r2SCAN+U gives TiO (Cm, monoclinic) a net moment of 0.4 μB/formula unit.
r2SCAN+rVV10 predicts that Tl$_{2}$C$_{6}$S (P$\bar{3}$m1, trigonal) has a net moment of 0.00 μB/formula unit.
r2SCAN+rVV10 gives GaBeAsTe (R3m, rhombohedral) a net moment of 0.00 μB/formula unit.
r2SCAN+U gives HfV2O6 (Pbcn) a net moment of 2.00 μB/formula unit.
HSEsol predicts that MnB (Cmcm) has a net moment of 2.61 μB/formula unit.
rVV10 predicts that Al$_{3}$Cr$_{4}$Nb (P4/mmm, tetragonal) (remark: another spin order may be lower) has a net moment of 8.41 μB/formula unit.
r2SCAN+rVV10 gives Ba2La2Se5 (Cmcm) a net moment of 0.00 μB/formula unit.
HSE06 hybrid DFT predicts that Pr2Mo3O12 (C2/c) (remark: 4f moments left out) has a net moment of 0.00 μB/formula unit.
r2SCAN meta-GGA predicts that TmCo2B2C (I4/mmm) (remark: another spin order may be lower) has a net moment of 2.97 μB/formula unit.
r2SCAN+rVV10 gives chalcopyrite GaInP$_{2}$ a net moment of 0.00 μB/formula unit.
r2SCAN meta-GGA predicts that Cu2RuO6 (P321) has a net moment of 0.56 μB/formula unit.
r2SCAN meta-GGA gives Rh$_{2}$OsW (P4/mmm, tetragonal) a net moment of 0.00 μB/formula unit.
r2SCAN meta-GGA gives FeMn$_{3}$BaF$_{11}$ (R3, rhombohedral) (remark: the magnetic order is undecided) a net moment of 10.00 μB/formula unit.
TM predicts that CoRh$_{3}$ (Pm$\bar{3}$m, cubic) has a net moment of 3.04 μB/formula unit.
r2SCAN+U predicts that Mo$_{2}$Mg$_{4}$O$_{9}$ (C2/c, monoclinic) has a net moment of 2.00 μB/formula unit.
DFT (PBEsol) gives AlCuMn$_{6}$ (P4/mmm, tetragonal) (remark: doubtful; another spin order may be lower) a net moment of 6.78 μB/formula unit.
r2SCAN+D4 predicts that Hg$_{2}$P$_{2}$Se$_{6}$ (C2/c, monoclinic) has a net moment of 0.00 μB/formula unit.
r2SCAN+rVV10 gives AgBa$_{8}$N$_{2}$ (C2/m, monoclinic) a net moment of 0.62 μB/formula unit.
r2SCAN meta-GGA gives MgS$_{2}$O$_{7}$ (P$\bar{1}$, triclinic) a net moment of 0.00 μB/formula unit.
r2SCAN meta-GGA predicts that Tc$_{3}$N (P$\bar{6}$m2, hexagonal) has a net moment of 0.00 μB/formula unit.
DFT (PBEsol) gives ε-Fe$_{3}$Ge a net moment of 6.17 μB/formula unit.
r2SCAN meta-GGA gives BeB$_{4}$ (Pnma, orthorhombic) a net moment of 0.00 μB/formula unit.
r2SCAN meta-GGA predicts that AlRhDy$_{4}$ (F$\bar{4}$3m, cubic) (remark: 4f moments left out) has a net moment of 0.00 μB/formula unit.
HSE06 hybrid DFT gives K$_{3}$LuO$_{6}$ (R32, rhombohedral) a net moment of 0.00 μB/formula unit.